Compound, Space group, System, Method, Remark, Result
orthorhombic CsCuSe, Cmcm, under uniaxial strain of +2.4% in the [100] direction, optPBE-vdW, -, lowest optical phonon at the zone centre (negative if imaginary) 20.75 cm⁻¹
rhombohedral Ag2Cd3P10, R3m, "selenium incorporated on the phosphorus sublattice (Se_P), 9b position, fractional coordinates 0.18, 0.82, 0.24, optimal growth conditions for forming the defect", r²SCAN with HSE06 band edges, -, formation energy with Fermi level in mid gap 1.37 eV
orthorhombic In2Mg, Cmcm, -, DFT-r2SCAN, -, permittivity at 633 nm (ε1) -41; permittivity at 633 nm (ε2) 16
2H-tungsten(IV) sulfide, P6_3/mmc, positive charge carriers (holes), HSE06+SOC, -, Seebeck coefficient at 600 K (doping 1e+18 per cm³) 524 μV/K; Seebeck coefficient at 600 K (doping 1e+19 per cm³) 327 μV/K; Seebeck coefficient at 600 K (doping 1e+20 per cm³) 152 μV/K; Seebeck coefficient at 600 K (doping 1e+21 per cm³) 61 μV/K
TaNi4Ga, C2/m, -, DFT-r2SCAN, -, colour CIELAB (L*) 75; colour CIELAB (a*) -1; colour CIELAB (b*) -2; colour CIELAB (C*) 2
monoclinic In2Se2Te2Zn, C2, -, r²SCAN+SOC, -, r2SCAN gap with the coupling 1.01 eV
orthorhombic Ba5Mg, Cmmm, -, DFT-PBEsol, -, volume 51 Å³ per atom
Mg2CdTe3, Imm2, -, r²SCAN+rVV10, -, bulk modulus 40 GPa
amorphous Al61P25Si14 oxide, -, -, r²SCAN+rVV10, a learned potential made the glass, density 2.72 g/cm³
In3BiTe, P21/m, -, r²SCAN+rVV10, -, sunlight absorbed by an opaque piece 41 %; daylight through a 10 nm film 15 %; width of hyperbolic range 0.00 eV; mean interband ε2 from 800 to 2500 nm 30
KFe3(HPO4)2(H2PO4)F2, C2/c, -, DFT-HSE06, -, sizes of the largest moments within atomic spheres (Fe) 3.46 μB
tetragonal Au3MoTi4, P4/mmm, -, DFT-r2SCAN, -, "electrons per atom (filled shells, Ti 3d) 2.9; band centre from the Fermi level (filled shells, Ti 3d) -1.72 eV; electrons per atom (filled shells, Mo 4d) 5.5; band centre from the Fermi level (filled shells, Mo 4d) -1.87 eV; electrons per atom (filled shells, Au 5d) 9.6; band centre from the Fermi level (filled shells, Au 5d) -5.26 eV"
orthorhombic ErO3V, Pnma, -, r²SCAN+U, -, nearest neighbours (V–O) 1.98 Å; nearest neighbours (Er–O) 2.22 Å
tetragonal Ag2HgS4Sn, I-42m, "tin vacancy defect (Vac_Sn), at the allowed chemical potentials that minimize its formation energy", r²SCAN+rVV10 with HSE06 band edges, further charges may be stable, formation energy with Fermi level in mid gap 1.95 eV
trigonal Bi2Br9Cs2Rb, P321, -, r²SCAN+rVV10, -, electron density of states mass 0.49 m_e; effective density of conduction states at 300 K 8.5e+18 per cm³; distance to the next conduction band 0.39 eV; hole mass 1.4 m_e; hole density of states mass 3.6 m_e; effective density of valence states at 300 K 1.7e+20 per cm³
monoclinic Al9CuNiPt4, Cm, "neutral platinum vacancy defect (Vac_Pt) (site 1 of 4), calculated in a cell of 45 atoms", DFT-PBEsol, -, density of states within about 0.4 eV of the Fermi level 0.442 states/eV per atom
YBi2SbO8, Cmmm, -, DFT-r2SCAN, -, shear modulus 65.9 GPa; Young's modulus 173 GPa; Poisson ratio 0.31; density 7.34 g/cm³; hydrostatic bulk modulus 150 GPa; universal anisotropy index 2.0
monoclinic H6I2N2Sr, C2/m, -, r²SCAN+rVV10 shifted to the HSE06 gap, -, refractive index at 589 nm (at 47° from c) 1.67; refractive index at 589 nm (along b) 1.74; refractive index at 589 nm (at 38° from a) 1.77
Ba2USe2S2, I4/mmm, -, r²SCAN+rVV10, -, volume 32 Å³ per atom
triclinic CsPS5V, P-1, -, r²SCAN+rVV10, -, energy of formation -0.9 eV per atom
TaWSSe3, P3m1, -, MS-B86bl, -, density of states within about 0.4 eV of the Fermi level 0.350 states/eV per atom
tetragonal KLiSn, I4/mmm, -, DFT-r2SCAN, -, states at the Fermi level per eV per atom of its element (Sn 5s) 0.015; states at the Fermi level per eV per atom of its element (Sn 5p) 0.57
orthorhombic HfZn5, Cmmm, -, DFT-r2SCAN, -, states at Fermi level with spin-orbit coupling 0.32 per eV per atom; cohesive energy with spin-orbit coupling 2.37 eV/atom
orthorhombic O7RuY3, Amm2, -, DFT-r2SCAN, -, elastic constant (C44) 87.7 GPa; elastic constant (C55) 74.5 GPa; elastic constant (C66) 106 GPa
orthorhombic AlDy2Ni2(101), Immm, "terminated by a half layer of Al, with Dy beneath", DFT-r2SCAN, -, work function 3.2 eV
Pt5AuP, P4/mmm, -, DFT-r2SCAN, -, states at Fermi level with spin-orbit coupling 0.64 per eV per atom
tetragonal H4PtSr2, I4/mmm, "(001) biaxial strain, ε = +1%", SevenNet-l3i5 (machine-learned potential), -, volume 15 Å³ per atom
monoclinic O7Si2SrZr, P2_1/c, -, DFT-r2SCAN, -, mean phonon frequency (Sr) 123 cm-1; mean phonon frequency (Zr) 230 cm-1; mean phonon frequency (Si) 595 cm-1; mean phonon frequency (O) 486 cm-1
monoclinic Au2Ba8Ga, Cm, -, DFT-r2SCAN, -, site moments (Ga) -0.09 μB
orthorhombic Cr2MoSi, Ama2, -, DFT-r2SCAN, -, log moment slope with log volume 4.29; hydrostatic bulk modulus 202 GPa
tetragonal Cu2O4Y, I4_1/a, "neutral oxygen vacancy defect (Vac_O), in the oxygen-rich limit", DFT-r2SCAN, -, defect formation energy 2.6 eV
orthorhombic As5Ga4In2P, Pmm2, under uniaxial strain of -3.6% in the [001] direction, DFT-PBEsol, -, lowest optical phonon at the zone centre (negative if imaginary) 48.39 cm⁻¹